Calculated properties

Task: estimate the r2SCAN meta-GGA result for NbFe4Ru [F-43m].
Answer: energy above hull 70 meV/atom, cohesive energy 5.26 eV/atom, states at Fermi level 0.77 per eV per atom, unenhanced Sommerfeld coefficient 10.86 mJ/(mol K²) and density 8.77 g/cm³

Q: What does r2SCAN meta-GGA give for Y7Ir2Bi2 [Imm2]?
A: The energy above hull is 78 meV/atom, the cohesive energy is 5.12 eV/atom, the states at Fermi level is 0.49 per eV per atom, the unenhanced Sommerfeld coefficient is 12.9 mJ/(mol K²), the density is 7.77 g/cm³ and the formation energy with spin-orbit coupling is -0.779 eV/atom.

Q: What does r2SCAN meta-GGA give for CoCsOsP2 [I-4m2]?
A: The energy above hull is 0.0 meV/atom, the cohesive energy is 4.64 eV/atom, the states at Fermi level is 0.30 per eV per atom, the unenhanced Sommerfeld coefficient is 3.55 mJ/(mol K²), the density is 6.87 g/cm³ and the formation energy with spin-orbit coupling is -0.565 eV/atom.

Task: estimate the r2SCAN meta-GGA result for Pd4TaV [Pmmm].
Answer: energy above hull 29 meV/atom, cohesive energy 5.22 eV/atom, states at Fermi level 0.60 per eV per atom, unenhanced Sommerfeld coefficient 8.40 mJ/(mol K²), density 12.11 g/cm³ and formation energy with spin-orbit coupling -0.377 eV/atom